Task: estimate the DFT-r2SCAN result for orthorhombic Rh2La3Ge3 (space group Cmcm, No. 63).
Answer: DOS at the Fermi level 0.61 per eV per atom

Task: estimate the DFT-r2SCAN result for hexagonal Fe3MnTa2 (space group P6_3/mmc, No. 194).
Answer: heat of formation -0.1 eV atom⁻¹

Q: What does DFT-r2SCAN give for tetragonal Ga4Co9Ce (space group I4/mcm, No. 140)?
A: The mean Bader effective charge QB of Ce is 1.59 e, the mean Bader effective charge QB of Co is -0.19 e and the mean Bader effective charge QB of Ga is 0.02 e.

Q: What does DFT-r2SCAN give for orthorhombic SnAu5Y6 (space group Cmmm, No. 65)?
A: The electron occupation of the 4d subshell per yttrium atom is 2.1, the centroid of the occupied Y 4d PDOS (EF = 0) is -2.66 eV, the electron occupation of the 5d subshell per gold atom is 9.6, the centroid of the occupied Au 5d PDOS (EF = 0) is -5.04 eV, the electron occupation of the 5s subshell per tin atom is 1.4 and the centroid of the occupied Sn 5s PDOS (EF = 0) is -7.84 eV.

Task: estimate the DFT-r2SCAN result for monoclinic Cu2Sr2S3 (space group C2/m, No. 12).
Answer: E_hull 64 meV atom⁻¹, cohesion energy 4.33 eV atom⁻¹ and density 4.21 g/cc

Q: What does DFT-r2SCAN give for the (102) face of tetragonal Fe2GdGe2 (space group I4/mmm, No. 139)?
A: The specific surface energy is 1.4 J m⁻².

Q: What does DFT-r2SCAN give for orthorhombic Ga7Pd5Y (space group Imm2, No. 44)?
A: The unscreened intraband plasma energy is 3.25 eV, the unscreened plasma energy (minimum over polarisation directions) is 2.42 eV, the first (lowest) plasmon energy is 14.65 eV, the plasmonic quality factor −ε1/ε2 at 633 nm is 0.28, the total solar absorptance of an opaque surface is 38 % and the visible light transmission (VLT) through a 10 nm film is 28 %.

Q: What does DFT-HSE06 give for antisite F on the O sublattice in monoclinic MoTmO4F (space group C2/m, No. 12) (site 4i at 0.26 0 0.45) (remark: 4f levels left out)?
A: The donor level (+/0) above Ev is 3.76 eV and the donor level (+/0) below Ec is 1.46 eV.